Computed values

We ran LAK on tetragonal Cs3OsS4 [I4/mmm] (remark: another spin order may be lower) and found that its net magnetic moment is 0.98 μB per formula unit.
We ran r2SCAN meta-GGA on Am8Sb3O8 [C2/m] and found that its total magnetic moment per formula unit is 48.41 μB.
We ran r2SCAN+rVV10 on chalcopyrite BeSiAs2 and found that its net moment is 0.00 μB/formula unit.
When triclinic AgCu2Cl6 [P-1] is calculated with r2SCAN+U+rVV10, the magnetic moment is 3.00 μB per formula unit.
When ScCo2 [P63/mmc] is calculated with r2SCAN meta-GGA, the magnetic moment per formula unit is 2.49 μB.
When monoclinic KNbSe2 [Cm] is calculated with r2SCAN+rVV10, the magnetic moment per formula unit is 0.00 μB.
When β1-K2ThF6 is calculated with PBE0, the magnetic moment is 0.00 μB/formula unit.
We ran r2SCAN+rVV10 on rhombohedral Rb4PaU3Te8 [R-3m] and found that its total spin moment is 11.00 μB/formula unit.
We ran r2SCAN meta-GGA on orthorhombic SrSnS3 [Pnma] and found that its magnetic moment per formula unit is 0.00 μB.
We ran DFT-LDA on C1b MnAuSb (remark: other calculations of this phase find no net moment) and found that its magnetic moment is 4.49 μB per formula unit.
When orthorhombic calcium manganite [Pnma] is calculated with r2SCAN meta-GGA, the magnetic moment is 0.00 μB/formula unit.
When monoclinic zinc azide [C2] is calculated with r2SCAN+rVV10, the total spin moment is 0.00 μB/formula unit.
When rocksalt tungsten carbide is calculated with r2SCAN meta-GGA, the total magnetic moment per formula unit is 0.00 Bohr magnetons.
We ran r2SCAN+rVV10 on tetragonal CoSi4O10 [P4/ncc] (remark: another spin order may be lower) and found that its net magnetic moment is 3.0 μB per formula unit.
We ran r2SCAN meta-GGA on monoclinic Zr3MoN5 [P2/m] and found that its total magnetic moment per formula unit is 0.00 Bohr magnetons.
When orthorhombic Nb5SiSb2 [Pnma] is calculated with r2SCAN+rVV10, the magnetic moment per formula unit is 0.00 μB.